{"compound": "Ni₈GeSi₇", "space_group": "#2", "method": "RPBE", "ΔE_H (RPBE) [eV]": -0.38}
{"compound": "MgIn2S4", "space_group": "Pnma", "method": "r²SCAN", "E_hull [meV/atom]": 27, "cohesive energy E_c [eV per atom]": 3.64, "ρ [g cm⁻³]": 4.02, "observed": "MgIn2S4 (spinel, Fd-3m): density 4.132 g/cm³ (X-ray density)"}
{"compound": "Ca₂MgScS₄", "space_group": "#10", "method": "r²SCAN", "wavelength at the reflectance minimum [nm]": 600, "minimum reflectance of the dip [%]": 8}
{"compound": "CuC₄N₁₀H₁₀Cl₂", "space_group": "#2", "method": "r2SCAN + SOC", "orbital moment of Cu with magnetisation in the [1 −0.45 0.70] direction [μ_B]": 0.015, "orbital moment of Cu with magnetisation in the [−0.02 1 0.50] direction [μ_B]": 0.028}
{"compound": "K₄Cu₄OCl₁₀", "space_group": "#15", "method": "r2SCAN+U", "Curie-Weiss temperature θ_CW [K]": -53}
{"compound": "La₂Zn₂Sn", "space_group": "#65", "method": "r²SCAN", "elastic constant C11 [GPa]": 113, "elastic constant C12 [GPa]": 32.1, "elastic constant C13 [GPa]": 51.5, "elastic constant C22 [GPa]": 118, "elastic constant C23 [GPa]": 36.7, "elastic constant C33 [GPa]": 84.3}
{"compound": "BaMg₃TiN₄", "space_group": "#8", "system": "point defect O_N, site 2a at 0.25 0 0.85", "method": "r2SCAN with HSE06 band edges", "remark": "further charges may be stable", "ε(+/0) − E_v [eV]": 3.29, "E_c − ε(+/0) [eV]": 0.04}
{"compound": "Cs₂TeS₂", "space_group": "#36", "method": "r2SCAN+rVV10", "principal EFG component V_zz at the Te site [×10²¹ V/m²]": -95.5, "EFG asymmetry parameter η at the Te site": 0.30, "principal EFG component V_zz at the S site [×10²¹ V/m²]": 21.6, "EFG asymmetry parameter η at the S site": 0.05, "unsigned quadrupole coupling constant (QCC) of S [MHz]": 36.3, "S NQR frequency ν_NQR (highest line) [MHz]": 18.1}